Simulation summary

When NaAgSn2Cl6 (R3) is calculated with HSE06 hybrid DFT, the calculated band gap is 4.17 eV.

When the cesium lead mercury fluoride Cs2PbHgF6 (No. 225) is calculated with HSE06 hybrid DFT, the calculated band gap is 3.50 eV.

We ran HSE06 hybrid DFT on NbVW (I4mm) (on the lattice of VCrW) and found that its calculated band gap is 0.00 eV.

We ran HSE06 hybrid DFT on WZ aluminum arsenide and found that its calculated band gap is 2.39 eV. Measurements on AlAs (cubic, F-43m) find a band gap of 2.16 eV (indirect).

We ran HSE06 hybrid DFT on the magnesium zinc mercury sulfide MgZnHg4S6 (No. 8) (on the lattice of MgZnHg4Se6) and found that its calculated band gap is 1.02 eV.

When 1T-SiTe2 (P-3m1) (+3% uniaxial strain along [11-20], other dimensions held) is calculated with HSE06+D3(BJ), the calculated band gap is 0.00 eV.

When Ba6Br3PRh2 (No. 12) is calculated with HSE06 hybrid DFT, the calculated band gap is 1.20 eV.

We ran r2SCAN+D3(BJ)-ATM on the Ta-Mo compound TaMo3 (No. 71) (+3% shear strain between [010] and [001]) and found that its calculated band gap is 0.00 eV.

We ran HSE06+D3 on O6SW (No. 14) and found that its calculated band gap is 3.83 eV.

We ran r2SCAN+U on Fe4NO32P7Zn8 (No. 1) and found that its calculated band gap is 2.90 eV.

We ran HSE06 hybrid DFT on CsC3N3Se3 (C2/c) and found that its calculated band gap is 2.34 eV.

We ran HSE06 hybrid DFT on Cl10NRb3Re2 (No. 139) and found that its calculated band gap is 2.10 eV.